Calculated properties

1. Y3RuN (Cmcm): r2SCAN meta-GGA formation energy from the elements -0.87 eV per atom
2. EuCdGeSe4 (Ama2): RPBE formation energy from the elements -0.84 eV per atom
3. Fe3CoN (Pm-3m): r2SCAN meta-GGA formation energy from the elements -0.02 eV per atom
4. CaLaPH2 (Cmcm): r2SCAN meta-GGA formation energy from the elements -1.08 eV per atom
5. BaMg2Au (R3m): r2SCAN meta-GGA formation energy from the elements -0.40 eV per atom
6. CuV2S4 (Fd-3m): r2SCAN meta-GGA formation energy from the elements -1.00 eV per atom
7. EuSbO2Br (Cmcm): r2SCAN meta-GGA formation energy from the elements -2.16 eV per atom
8. Na2MnF6 (P-31m), spins ferromagnetic: DFT (PBEsol) formation energy from the elements -2.60 eV per atom
9. Sc4CTe2Se (P2/m): r2SCAN meta-GGA formation energy from the elements -1.31 eV per atom
10. BaSnSi3O9 (P-6c2): r2SCAN meta-GGA formation energy from the elements -2.89 eV per atom
11. In0.375Ga0.625Se (P-6m2), disordered solid solution: r2SCAN+rVV10 formation energy from the elements -0.66 eV per atom
12. Au2InSn4 (R-3m): HSE06 hybrid DFT formation energy from the elements -0.04 eV per atom
13. Cs3NdPm2S6 (C2/m): r2SCAN+rVV10 formation energy from the elements -2.14 eV per atom
14. C12H8Br2AgN4 (P-1): PET-OMat-S (machine-learned potential) (remark: doubtful: it includes the strain energy of another functional's geometry) formation energy from the elements 0.01 eV per atom
15. Sc2C (discandium carbide) (P-3m1), treated as non-magnetic: r2SCAN+rVV10 formation energy from the elements -0.54 eV per atom
16. Sr2Ca3Ga5Si5 (P-6m2): r2SCAN meta-GGA formation energy from the elements -0.54 eV per atom
17. K2SnCl2F4 (I4/mmm): r2SCAN meta-GGA formation energy from the elements -2.58 eV per atom
18. Bi2GeS4 (R-3m): rev-vdW-DF2 formation energy from the elements -0.36 eV per atom
19. MoWCr10 (P-1): PET-OMat-S (machine-learned potential) formation energy from the elements 0.05 eV per atom
20. RaAu2O4 (I41/a): r2SCAN meta-GGA formation energy from the elements -1.16 eV per atom
21. LaNbO3(TeO3) (P-1): HSE06 hybrid DFT formation energy from the elements -2.51 eV per atom
22. DyTeI (Pmmn): r2SCAN+rVV10 formation energy from the elements -1.65 eV per atom
23. Li2SrSnSe4 (I-42m): PET-MAD-S 1.6 (machine-learned potential) formation energy from the elements -1.33 eV per atom
24. MgCu2Ag (P4mm): r2SCAN meta-GGA formation energy from the elements -0.01 eV per atom
25. Hf2RhHg3 (P4mm): PET-MAD-S 1.6 (machine-learned potential) formation energy from the elements -0.23 eV per atom
26. Ca2Pt2Au (Immm): r2SCAN meta-GGA formation energy from the elements -0.95 eV per atom
27. PbNiO3 (lead nickelate) (R3c): r2SCAN+U formation energy from the elements -1.15 eV per atom
28. K3Pd2H4 (Cmcm): r2SCAN meta-GGA formation energy from the elements -0.27 eV per atom
29. Ti3CrSn8 (C2): r2SCAN meta-GGA formation energy from the elements -0.12 eV per atom
30. Zn2SiTe4 (I-42m): r2SCAN+rVV10 formation energy from the elements -0.33 eV per atom
31. SrPtN (P42/mmc): r2SCAN meta-GGA formation energy from the elements -0.82 eV per atom
32. Hf5TiC4N2 (C2/m): r2SCAN meta-GGA formation energy from the elements -1.48 eV per atom